Simulation summary

[r2SCAN+rVV10] RbPmMgBr₆ [P3̄1c] (remark: 4f levels left out): energy above the hull (EAH) = 53 meV/atom, mass density = 3.76 g cm⁻³
[r2SCAN+rVV10] C15H13N3 [P-1]: energy above the hull (EAH) = 193 meV/atom, energy of cohesion = 5.16 eV/atom, mass density = 1.35 g cm⁻³
[r2SCAN+rVV10] CsTlGeBr₂Cl₂ [I4mm]: energy above the hull (EAH) = 42 meV/atom, energy of cohesion = 3.11 eV/atom, mass density = 4.62 g cm⁻³, formation energy with SOC = -1.259 eV/atom
[r2SCAN+rVV10] C₆H₁₅N₃O₉ [P2₁]: energy above the hull (EAH) = 260 meV/atom, energy of cohesion = 4.29 eV/atom, mass density = 1.73 g cm⁻³
[r2SCAN+U] Rb₃ZnNi₂F₉ [P3̄m1]: energy above the hull (EAH) = 2 meV/atom, mass density = 4.95 g cm⁻³
[r2SCAN+rVV10] La₂Te₅O₁₃ [P1̄]: energy above the hull (EAH) = 15 meV/atom, energy of cohesion = 4.78 eV/atom, mass density = 5.67 g cm⁻³, formation energy with SOC = -1.871 eV/atom
[DFT-r2SCAN] Rb₂MgHf₂O₆ [R3̄]: energy above the hull (EAH) = 44 meV/atom, energy of cohesion = 6.02 eV/atom, mass density = 6.23 g cm⁻³, formation energy with SOC = -3.017 eV/atom
[DFT-r2SCAN] Ba₃CaPa₂N₆ [C2/m]: energy above the hull (EAH) = 27 meV/atom, energy of cohesion = 5.50 eV/atom, mass density = 7.54 g cm⁻³, formation energy with SOC = -1.378 eV/atom
[r2SCAN+rVV10] Sr₃In₂As₄ [C2/c]: energy above the hull (EAH) = 22 meV/atom, energy of cohesion = 3.64 eV/atom, mass density = 5.05 g cm⁻³
[r2SCAN+rVV10] DyHCl₂ [P6₃/mmc] (remark: 4f levels left out): energy above the hull (EAH) = 0.0 meV/atom, mass density = 5.04 g cm⁻³
[r2SCAN+rVV10] C₁₄H₈N₆S₂ [P1̄]: energy above the hull (EAH) = 266 meV/atom, energy of cohesion = 5.27 eV/atom, mass density = 1.68 g cm⁻³
[DFT-r2SCAN] LaV₃O₉ [C222₁]: energy above the hull (EAH) = 34 meV/atom, energy of cohesion = 6.16 eV/atom, mass density = 3.44 g cm⁻³
[r2SCAN+rVV10] C₆H₁₈FeHgN₄S₅Sb₂ [P1̄]: energy above the hull (EAH) = 98 meV/atom, energy of cohesion = 3.84 eV/atom, mass density = 3.12 g cm⁻³, formation energy with SOC = -0.217 eV/atom
[DFT-r2SCAN] Li₄GdTcO₆ [C2]: energy above the hull (EAH) = 71 meV/atom, energy of cohesion = 5.10 eV/atom, mass density = 4.94 g cm⁻³
[DFT-r2SCAN] LuYO₂(O₂) [Cm]: energy above the hull (EAH) = 17 meV/atom, energy of cohesion = 6.51 eV/atom, mass density = 7.26 g cm⁻³
[r2SCAN+rVV10] CaFe(NO)(CN)₅·4H₂O [P1̄]: energy above the hull (EAH) = 318 meV/atom, energy of cohesion = 4.67 eV/atom, mass density = 1.82 g cm⁻³